Simulation summary

r2SCAN+rVV10 run on C9H9ClN4O in P-1 finished: energy above hull = 288 meV/atom, cohesive energy = 4.84 eV/atom, density = 1.63 g/cm³
r²SCAN run on Cs₃BaEu₄Mo₈O₃₂ in F222 finished: bulk modulus = 50 GPa
r²SCAN run on La₄Pt₂O in I4/mmm finished: unscreened plasma energy of free electrons = 2.84 eV, least unscreened plasma energy over polarisations = 1.49 eV, lowest plasmon = 8.06 eV, sunlight absorbed by an opaque piece = 49 %, daylight through a 10 nm film = 38 %, width of hyperbolic range = 0.00 eV
r2SCAN+rVV10 with HSE06 band edges run on hexagonal BN(0001) deposited on CdTe(110) finished: valence offset (film less substrate) = -1.40 eV, conduction offset (film less substrate) = 2.83 eV
r2SCAN shifted to the HSE06 gap run on Na₂Sc₂TiSe₆ in C2/m finished: refractive index at 589 nm (perpendicular to the ab plane) = 2.97, refractive index at 589 nm (along a) = 3.23, refractive index at 589 nm (along b) = 3.28
r2SCAN+U+rVV10 run on CoSbPO6 in P312 finished: largest atomic moment = 2.68 μB, magnetisation = 0.00 T, lead of parallel spins over the best other order = -6 meV per magnetic atom
PBEsol run on clinopyroxene CaZnGe₂O₆ in C2/c, In_Ge defect, 1/8 substitution finished: net spin moment of the cell = 1 μB, largest spin moment on one atom = 0.223 μB
HSE06 run on Ga₂Se₂S in Cm, fixed Sb₂Se₂S cell (remark: doubtful: a control may not isolate what it is meant to, or may not be quite as described) finished: electron effective mass = 0.13 m_e
r²SCAN run on amorphous B₂₀Ti₁₇Zr₆₃ (remark: a learned potential made the glass) finished: density = 6.015 g/cm³, mean coordination = 11.81, mean bond length = 2.966 Å, formation energy = -0.095 eV/atom
r2SCAN+rVV10 run on PdAu₂Bi₄ in R-3m finished: width of hyperbolic range = 0.00 eV, mean interband ε2 from 800 to 2500 nm = 45
r2SCAN+rVV10 run on Pb(111) on a PrOI(001) substrate (remark: this method failed a lab check: work of separation) finished: work of separation = 0.235 J/m²
r²SCAN run on GeTe2 in Fdd2, +3% biaxial strain in the (001) plane finished: lowest optical phonon at the zone centre (negative if imaginary) = 10.51 cm⁻¹
HSE06+SOC run on In₄GeS₃ in I4/mmm finished: undoped conductivity over relaxation time (a, 300 K) = 630 ×10¹⁸ per Ω m s, undoped conductivity over relaxation time (a, 600 K) = 630 ×10¹⁸ per Ω m s, undoped conductivity over relaxation time (a, 900 K) = 620 ×10¹⁸ per Ω m s, undoped conductivity over relaxation time (c, 300 K) = 370 ×10¹⁸ per Ω m s, undoped conductivity over relaxation time (c, 600 K) = 370 ×10¹⁸ per Ω m s, undoped conductivity over relaxation time (c, 900 K) = 370 ×10¹⁸ per Ω m s
r²SCAN run on Be₂PoTe in I-42d finished: magnetic moment = 0.00 μB/atom
r2SCAN+rVV10 run on Ca(N₂H₄)₂(BH₄)₂ in C2/m finished: mean Bader charge (Ca) = 1.60 e, mean Bader charge (B) = 1.79 e, mean Bader charge (N) = -0.82 e, mean Bader charge (H) = -0.12 e
r²SCAN run on La₃Pd₄Zn₄ in Immm finished: interband ε2 (0.5 eV) = 84, interband ε2 (0.75 eV) = 63, interband ε2 (1 eV) = 46, interband ε2 (1.25 eV) = 27, interband ε2 (1.5 eV) = 22, interband ε2 (2 eV) = 14
r²SCAN run on Y₄Pt₉Al₂₄ in P-1 finished: mean Bader charge (Y) = 1.57 e, mean Bader charge (Pt) = -4.63 e, mean Bader charge (Al) = 1.50 e
r²SCAN run on AmNbO₄ in P2/c finished: sizes of spin moments (with spin-orbit coupling, Am) = 5.27 μB
r²SCAN run on antiperovskite Ca₃PbO (110) in Pm-3m, terminated by half a plane of Ca over CaPbO finished: surface energy = 0.91 J/m2
HSE06 run on Rb3Sc2TiTe6 in C2/m finished: computed least direct gap = 1.53 eV
r²SCAN run on Li2Cu2TeO6 in C2/m, at 300 K finished: cubic forces at classical thermal displacements percent of harmonic = 15, four phonon percent of heat carrying phonons scattering = 14, tunnelling percent of conductivity = 7
r²SCAN run on orthorhombic yttrium indate finished: bulk modulus = 165 GPa
PBEsol+D3(BJ) run on Cd₂ZnSSe₂ in P3m1 finished: lowest optical phonon at the zone centre (negative if imaginary) = 27.84 cm⁻¹
vdW-DF-cx run on Zr₂PtPd in Cmmm (remark: doubtful: it includes the strain energy of another functional's geometry) finished: formation energy = -0.79 eV/atom
HSE06 run on 4H-aluminium nitride (10-10), terminated by AlN over Al₂N₂, from the bulk band edges finished: surface ionization energy = 6.70 eV
r2SCAN+SOC run on GaAl₂N₃ in Cc, n-type carriers finished: highest power factor over relaxation time (with a coefficient of at least 100 microvolt per K, 300 K) = 8.7 ×10¹⁰ W/(m K² s)
r²SCAN run on Li₂TiS₃ in R-3 finished: electronic permittivity = 9.58, lowest optical vibration at Γ = 103 cm⁻¹, highest vibration at Γ, with the longitudinal shift = 435 cm⁻¹, lowest polar vibration = 117 cm⁻¹, static birefringence = 3.78
r²SCAN run on amorphous Al₁₄B₁₁N₂₀Ni₅₅ (remark: a learned potential made the glass) finished: density = 6.446 g/cm³, formation energy = -0.207 eV/atom
r²SCAN run on CsTi20N24 in P-3m1 finished: magnetic moment = 0.00 μB/atom
PBEsol run on TiPdCu in I4mm finished: resistivity times mean free path, ρλ (mean over directions) = 14.12 10⁻¹⁶ Ω m², resistivity times mean free path, ρλ (in the basal plane) = 12.78 10⁻¹⁶ Ω m², resistivity times mean free path, ρλ (along c) = 17.88 10⁻¹⁶ Ω m², Poisson's ratio (Hill average) = 0.366
r2SCAN+rVV10 run on Sn(100) on C(001) (diamond structure) (remark: this method failed its lab check) finished: work of separation = 2.00 J/m², work of adhesion (at most twice the metal's surface energy) = 1.19 J/m², contact angle = 0 degrees [experiment: Sn on C (diamond): work of adhesion = 0.185 J/m² (1423 K, liquid metal, wetting angle)]
r²SCAN run on K4Ag3F10 in I4/mmm finished: nearest neighbours (Ag–F) = 2.15 Å, nearest neighbours (K–F) = 2.55 Å